Computed values

PBEsol+DMFT run on V4CrIr5 in P4/mmm, tetragonal, (110) face, slab thickness = 7.6 Å finished: electronic heat capacity coefficient γ = 48.03 mJ/(mol K²)
PBEsol+DMFT run on NiAl4Sn in P4/mmm finished: electronic heat capacity coefficient γ = 4.656 mJ/(mol K²)
PBEsol+DMFT run on Nb8Re in I4/mmm finished: electronic heat capacity coefficient γ = 27.810 mJ/(mol K²)
r²SCAN run on HfZrSbAs in P-3m1, trigonal finished: energy above hull = 0.0 meV/atom, cohesive energy = 5.40 eV/atom, states at Fermi level = 0.26 per eV per atom, unenhanced Sommerfeld coefficient = 2.44 mJ/(mol K²), density = 8.79 g/cm³, formation energy with spin-orbit coupling = -1.031 eV/atom
r²SCAN run on Y3Ni2Si3 in Cmcm, orthorhombic finished: energy above hull = 11 meV/atom, cohesive energy = 5.31 eV/atom, states at Fermi level = 0.31 per eV per atom, unenhanced Sommerfeld coefficient = 5.84 mJ/(mol K²), density = 5.34 g/cm³
PBEsol+DMFT run on ScAuCo4 in F-43m, cubic finished: electronic heat capacity coefficient γ = 101.70 mJ/(mol K²)
r²SCAN run on SrMg2Cu2 in C2/m, monoclinic finished: energy above hull = 48 meV/atom, cohesive energy = 2.67 eV/atom, states at Fermi level = 0.47 per eV per atom, unenhanced Sommerfeld coefficient = 5.50 mJ/(mol K²), density = 3.80 g/cm³
r2SCAN, harmonic run on Cs2Pd3S4 in Fmmm, orthorhombic finished: ratio of the lowest phonon gap's upper edge to its lower (1 if there is no gap) by r2SCAN = 1.23, zero-point energy by r2SCAN = 32.1 meV per atom, vibrational entropy at 298 K by r2SCAN = 332.1 J/(mol K)
PBEsol+DMFT run on Pd2Ni in I4/mmm, tetragonal, +3% uniaxial deformation along [001], cell otherwise fixed finished: electronic heat capacity coefficient γ = 33.15 mJ/(mol K²)
r²SCAN run on MgB2O4 in Pbcn, orthorhombic finished: isochoric heat capacity (50 K) = 11.2 J/(mol K), isochoric heat capacity (100 K) = 35.0 J/(mol K), isochoric heat capacity (200 K) = 73.5 J/(mol K), isochoric heat capacity (298 K) = 99.4 J/(mol K), isochoric heat capacity (600 K) = 140.7 J/(mol K), isochoric heat capacity (1000 K) = 159.6 J/(mol K)
r2SCAN+U run on BiCu3O4 in Pm-3n, cubic finished: energy above hull = 136 meV/atom, states at Fermi level = 0.23 per eV per atom, unenhanced Sommerfeld coefficient = 4.32 mJ/(mol K²), density = 8.27 g/cm³, formation energy with spin-orbit coupling = -0.757 eV/atom
r²SCAN run on YPd2Bi in Pmmn, orthorhombic finished: energy above hull = 99 meV/atom, cohesive energy = 4.42 eV/atom, states at Fermi level = 0.18 per eV per atom, unenhanced Sommerfeld coefficient = 1.68 mJ/(mol K²), density = 10.36 g/cm³, formation energy with spin-orbit coupling = -0.731 eV/atom
PET-OMAD-S (machine-learned potential) run on NiSc in Pm-3m, cubic finished: mean linear thermal expansion coefficient at 300 K = 13.22 10⁻⁶/K, mean Grüneisen parameter at 300 K = 1.704, heat capacity at constant pressure at 300 K = 48.16 J/(mol K), entropy at 298.15 K = 68.26 J/(mol K)
r²SCAN run on 2H delafossite CuAlO2 finished: vibrational entropy (50 K) = 3.6 J/(mol K), vibrational entropy (100 K) = 14.8 J/(mol K), vibrational entropy (200 K) = 40.4 J/(mol K), vibrational entropy (298 K) = 64.4 J/(mol K), vibrational entropy (600 K) = 121.6 J/(mol K), vibrational entropy (1000 K) = 169.2 J/(mol K) [experiment: CuAlO2 (R-3m): standard entropy = 67 J/(mol K) (298 K)]
PBEsol+DMFT run on Sc3MoN4 in P2/c, monoclinic finished: electronic heat capacity coefficient γ = 3.728 mJ/(mol K²)
r²SCAN run on YbRu2P2 in I4/mmm, tetragonal finished: energy above hull = 0.0 meV/atom, cohesive energy = 5.37 eV/atom, states at Fermi level = 0.45 per eV per atom, unenhanced Sommerfeld coefficient = 5.35 mJ/(mol K²), density = 9.33 g/cm³, formation energy with spin-orbit coupling = -1.096 eV/atom